Crystal  Symmetry  System  Theory  γ_el [mJ/(mol K²)]  observed
MnTe2  Pnnm, orthorhombic  -  PBEsol+DMFT  53.61  -
layered LiMoO2  R-3m  at 6 GPa  PBEsol+DMFT  2.436  -
SrLaCoH6  F-43m, cubic  (110) surface plane, 5.1 Å thick film  PBEsol+DMFT  10.818  -
Ba2CuO3  Immm  -2.4% uniaxial strain along [010]  PBEsol+DMFT  2.076  -
RuPt2Zn  I-4m2  -  PBEsol+DMFT  10.244  -
VNi2Se6  C2/m, monoclinic  lattice fixed to that of VNi2Te6  PBEsol+DMFT  81.585  -
NbWPtAl5  Pmm2, orthorhombic  -  PBEsol+DMFT  7.040  -
IrPdGe  P-62m, hexagonal  -  PBEsol+DMFT  4.074  -
CrMn2Al  P4/mmm, tetragonal  (110) surface plane, 6.0 Å thick film  PBEsol+DMFT  36.832  -
LaCoNiAs2  -  (100)-oriented slab, approx. thickness 8 Å, Nd instead of the outermost La  PBEsol+DMFT  21.710  -
NbS2  R-3m, rhombohedral  pressure: 1 GPa  PBEsol+DMFT  4.998  NbS2 (2H, P63/mmc) at ambient pressure: Sommerfeld coefficient = 18 mJ/(mol K²) (approximate value)
TaRuCu4  F-43m, cubic  -  PBEsol+DMFT  9.474  -
Pd4Ni  I4/mmm, tetragonal  [110] axis strained uniaxially by -1%  PBEsol+DMFT  43.660  -
Ta4Nb3  P6/mmm  -  PBEsol+DMFT  18.172  -
YFeGa5  P4/mmm, tetragonal  -  PBEsol+DMFT  9.282  -
FeZn2Al6  P-62m  -  PBEsol+DMFT  11.799  -
Sc2HfVO  P4/mmm, tetragonal  lattice fixed to that of Sc2HfNbO  PBEsol+DMFT  46.535  -
BaNiZnAl2  I4mm, tetragonal  -  PBEsol+DMFT  10.870  -
CoPt2Ni  P2/m, monoclinic  (001) biaxial strain, ε = +1.2%  PBEsol+DMFT  126.40  -
SrNbPS2  P4/mmm, tetragonal  -  PBEsol+DMFT  4.110  -
CoPtRu2Al4  P4mm, tetragonal  lattice fixed to that of CoPtNi2Al4  PBEsol+DMFT  12.088  -
Sc3CoAl3Si2  P-62m  -  PBEsol+DMFT  7.272  -
SrScNi2Ga2  P-3m1, trigonal  lattice fixed to that of SrScPt2Ga2  PBEsol+DMFT  10.890  -
Fe2PtAl3  P4/mmm, tetragonal  [100] axis strained uniaxially by +1%  PBEsol+DMFT  18.984  -